DFT results

* AgBr6K2Ni (space group #87): r²SCAN+U+rVV10 electrons per atom (filled shells, Br 4p) 5.6, band centre from the Fermi level (filled shells, Br 4p) -2.01 eV
* Sr3Bi2V3O14 (space group P-1): DFT-r2SCAN electrons per atom (filled shells, O 2p) 4.9, band centre from the Fermi level (filled shells, O 2p) -2.35 eV
* Ga2O5Pb (space group #63): DFT-r2SCAN electrons per atom (filled shells, Pb 6s) 0.9, band centre from the valence band top (filled shells, Pb 6s) -6.99 eV, electrons per atom (filled shells, Pb 6p) 0.9, band centre from the valence band top (filled shells, Pb 6p) -3.26 eV, electrons per atom (filled shells, Ga 4s) 0.5, band centre from the valence band top (filled shells, Ga 4s) -5.38 eV
* AgCsS (space group #63): r²SCAN+rVV10 electrons per atom (filled shells, Cs 5p) 6.0, band centre from the valence band top (filled shells, Cs 5p) -8.33 eV, electrons per atom (filled shells, Ag 4d) 9.7, band centre from the valence band top (filled shells, Ag 4d) -3.66 eV, electrons per atom (filled shells, S 3p) 5.1, band centre from the valence band top (filled shells, S 3p) -1.78 eV
* C14H11BrN2O4 (space group #2): r²SCAN+rVV10 electrons per atom (filled shells, N 2p) 2.8, band centre from the valence band top (filled shells, N 2p) -7.05 eV, electrons per atom (filled shells, Br 4p) 5.0, band centre from the valence band top (filled shells, Br 4p) -2.47 eV
* Ba3BiI3 (space group #221): r²SCAN+rVV10 electrons per atom (filled shells, I 5p) 5.8, band centre from the valence band top (filled shells, I 5p) -3.63 eV
* Ba2Cr2CuF14 (space group #15): r²SCAN+U electrons per atom (filled shells, Ba 5p) 6.0, band centre from the valence band top (filled shells, Ba 5p) -9.65 eV, electrons per atom (filled shells, Cu 3d) 9.1, band centre from the valence band top (filled shells, Cu 3d) -2.33 eV, electrons per atom (filled shells, Cr 3d) 3.7, band centre from the valence band top (filled shells, Cr 3d) -3.31 eV
* AsGa3Pt4Sr2 (space group #115): DFT-r2SCAN electrons per atom (filled shells, As 4s) 1.7, band centre from the Fermi level (filled shells, As 4s) -11.61 eV, electrons per atom (filled shells, As 4p) 3.7, band centre from the Fermi level (filled shells, As 4p) -4.05 eV
* Bi2F6O2 (space group #14): DFT-r2SCAN electrons per atom (filled shells, F 2p) 5.6, band centre from the valence band top (filled shells, F 2p) -2.71 eV
* Fe2Sb2TaV (space group #6): DFT-r2SCAN electrons per atom (filled shells, Ta 5d) 4.1, band centre from the valence band top (filled shells, Ta 5d) -2.53 eV, electrons per atom (filled shells, V 3d) 3.9, band centre from the valence band top (filled shells, V 3d) -1.83 eV, electrons per atom (filled shells, Fe 3d) 7.1, band centre from the valence band top (filled shells, Fe 3d) -1.72 eV
* As3CuOSm2 (space group #62): DFT-r2SCAN electrons per atom (filled shells, As 4p) 3.6, band centre from the Fermi level (filled shells, As 4p) -3.26 eV, electrons per atom (filled shells, O 2p) 4.8, band centre from the Fermi level (filled shells, O 2p) -4.75 eV
* AuCuY2 (space group #38): DFT-r2SCAN electrons per atom (filled shells, Y 4d) 2.1, band centre from the Fermi level (filled shells, Y 4d) -2.10 eV, electrons per atom (filled shells, Cu 3d) 9.7, band centre from the Fermi level (filled shells, Cu 3d) -3.19 eV, electrons per atom (filled shells, Au 5d) 9.5, band centre from the Fermi level (filled shells, Au 5d) -5.45 eV
* Li8O6Si (space group #185): DFT-r2SCAN electrons per atom (filled shells, Si 3p) 0.9, band centre from the valence band top (filled shells, Si 3p) -4.35 eV, electrons per atom (filled shells, O 2p) 5.4, band centre from the valence band top (filled shells, O 2p) -2.00 eV
* As2Cs3LaO8 (space group #164): DFT-r2SCAN electrons per atom (filled shells, As 4s) 0.5, band centre from the valence band top (filled shells, As 4s) -7.56 eV, electrons per atom (filled shells, As 4p) 1.2, band centre from the valence band top (filled shells, As 4p) -3.90 eV, electrons per atom (filled shells, O 2p) 5.0, band centre from the valence band top (filled shells, O 2p) -1.64 eV
* C10H12N2O3S (space group #2): r²SCAN+rVV10 electrons per atom (filled shells, N 2p) 2.7, band centre from the valence band top (filled shells, N 2p) -6.94 eV, electrons per atom (filled shells, S 3p) 4.4, band centre from the valence band top (filled shells, S 3p) -1.15 eV
* Am2Cl8Cs5IS4 (space group #71): r²SCAN+rVV10 electrons per atom (filled shells, Cs 5p) 6.0, band centre from the valence band top (filled shells, Cs 5p) -7.00 eV, electrons per atom (filled shells, Am 6d) 2.1, electrons per atom (filled shells, Am 5f) 6.3, band centre from the valence band top (filled shells, Am 5f) -0.78 eV, electrons per atom (filled shells, S 3p) 4.2
* Al2MnO24P6Sb2 (space group #148): r²SCAN+U electrons per atom (filled shells, Mn 3d) 5.1, band centre from the valence band top (filled shells, Mn 3d) -2.03 eV, electrons per atom (filled shells, Al 3p) 0.8, band centre from the valence band top (filled shells, Al 3p) -5.62 eV, electrons per atom (filled shells, Sb 5s) 0.6, band centre from the valence band top (filled shells, Sb 5s) -10.42 eV
* C16H16N6O8 (space group C2): r²SCAN+rVV10 electrons per atom (filled shells, C 2p) 2.7, band centre from the valence band top (filled shells, C 2p) -4.89 eV, electrons per atom (filled shells, H 1s) 0.6, band centre from the valence band top (filled shells, H 1s) -6.29 eV, electrons per atom (filled shells, O 2p) 4.6, band centre from the valence band top (filled shells, O 2p) -3.33 eV
* La3AmZr4O14 (space group R-3m): DFT-r2SCAN electrons per atom (filled shells, Am 5f) 6.2, band centre from the valence band top (filled shells, Am 5f) -0.64 eV, electrons per atom (filled shells, Zr 4d) 1.7, band centre from the valence band top (filled shells, Zr 4d) -4.56 eV, electrons per atom (filled shells, O 2p) 4.9, band centre from the valence band top (filled shells, O 2p) -3.56 eV
* BaCu5Ga7 (space group Imm2): DFT-r2SCAN electrons per atom (filled shells, Ba 5p) 5.9, band centre from the Fermi level (filled shells, Ba 5p) -13.20 eV, electrons per atom (filled shells, Cu 3d) 9.7, band centre from the Fermi level (filled shells, Cu 3d) -3.43 eV, electrons per atom (filled shells, Ga 4s) 1.2, band centre from the Fermi level (filled shells, Ga 4s) -6.31 eV
* CsDyI6Pb (space group #149): r²SCAN+rVV10 electrons per atom (filled shells, Cs 5p) 6.0, band centre from the valence band top (filled shells, Cs 5p) -7.33 eV, electrons per atom (filled shells, Pb 6s) 2.0, band centre from the valence band top (filled shells, Pb 6s) -6.60 eV, electrons per atom (filled shells, Pb 6p) 1.6, electrons per atom (filled shells, Dy 5d) 1.8
* CaLu2O4 (space group #227): DFT-r2SCAN electrons per atom (filled shells, Lu 5d) 1.2, band centre from the valence band top (filled shells, Lu 5d) -2.29 eV, electrons per atom (filled shells, Lu 4f) 14, band centre from the valence band top (filled shells, Lu 4f) -1.44 eV, electrons per atom (filled shells, O 2p) 5.1, band centre from the valence band top (filled shells, O 2p) -1.75 eV
* CdCl6CsIn (space group #149): r²SCAN+rVV10 electrons per atom (filled shells, In 5p) 1.4, electrons per atom (filled shells, Cl 3p) 5.6, band centre from the valence band top (filled shells, Cl 3p) -1.12 eV
* CN2OSn2 (space group #56): DFT-r2SCAN electrons per atom (filled shells, Sn 5s) 1.6, band centre from the valence band top (filled shells, Sn 5s) -4.95 eV, electrons per atom (filled shells, Sn 5p) 1.3, band centre from the valence band top (filled shells, Sn 5p) -3.78 eV, electrons per atom (filled shells, C 2p) 1.9, band centre from the valence band top (filled shells, C 2p) -5.96 eV